Simulation summary

## monoclinic Pb₄Cd₂S₃Se₃ (C2/m)
r2SCAN results
calculated largest gap near EF: 0.654 eV
calculated energy gap between occupied and unoccupied states: 0.654 eV

## wolframite-type MgWO₄ (P2/c)
v2-sregTM results
calculated largest gap near EF: 3.529 eV
calculated energy gap between occupied and unoccupied states: 3.529 eV
experiment: band gap = 4.06 eV (wolframite, direct, optical absorption)

## Y3ScO6 (R-3, rhombohedral), Mn atom occupying an Y lattice site, 16.7% Mn-doped
DSH results
calculated largest gap near EF: 5.332 eV
calculated energy gap between occupied and unoccupied states: 5.332 eV
total spin magnetic moment of the cell: 4 μ_B
largest atomic spin magnetic moment: 3.655 μ_B

## tetragonal NaAcPb₂S₄ (I4/mmm)
r2SCAN results
calculated largest gap near EF: 1.220 eV
calculated energy gap between occupied and unoccupied states: 1.220 eV

## MgZn7O8 (C2/m), Al substituting for Zn (site 1 of 4), 1 in 21
HSE06 results
calculated largest gap near EF: 2.716 eV
calculated energy gap between occupied and unoccupied states: 0.000 eV

## rhombohedral LiLuS₂ (R3̄m), Oᵢ[0], calculated in a cell of 28 atoms
HSE06 results
calculated largest gap near EF: 3.048 eV
calculated energy gap between occupied and unoccupied states: 3.048 eV

## chalcopyrite CdSiP₂, P_Si[0], calculated in a cell of 40 atoms
HSE06 results
calculated largest gap near EF: 1.646 eV
calculated energy gap between occupied and unoccupied states: 0.154 eV
total spin magnetic moment of the cell: 1 μ_B
largest atomic spin magnetic moment: 0.104 μ_B
experiment: undoped CdSiP2 (chalcopyrite, I-42d): band gap = 2.2 eV (0 K)

## monoclinic GaAl₃P₂Sb₂ (Cm), Te_Sb (site 2 of 2), 1/12 substitution
HSE06 results
calculated largest gap near EF: 1.167 eV
calculated energy gap between occupied and unoccupied states: 0.000 eV

## Mg2Cd2Se3Te (Cm)
PBEsol results
calculated largest gap near EF: 1.044 eV
calculated energy gap between occupied and unoccupied states: 1.044 eV

## monoclinic ScAs₃S₆ (P2₁/m), Si_As (site 3 of 3), 1/12 substitution
HSE06+D3(BJ) results
calculated largest gap near EF: 0.660 eV
calculated energy gap between occupied and unoccupied states: 0.579 eV
total spin magnetic moment of the cell: 1 μ_B
largest atomic spin magnetic moment: 0.204 μ_B

## CsCl-type CsAu (Pm-3m), Cu substituting for Au, 1 in 16
PBEsol results
calculated largest gap near EF: 0.573 eV
calculated energy gap between occupied and unoccupied states: 0.573 eV
experiment: undoped CsAu (Pm-3m): optical gap = 2.5 eV (strong excitonic absorption threshold, weaker absorption at lower energies, optical absorption)

## monoclinic SnSi₂Ge₃ (Cc), Snᵢ[0], calculated in a cell of 36 atoms
HSE06 results
calculated largest gap near EF: 0.466 eV
calculated energy gap between occupied and unoccupied states: 0.000 eV